Compound, Symmetry, Theory, Volume [Å³ per atom]
Ta2Al3, C2/m, MACE-MPA-0 (machine-learned potential), 16.2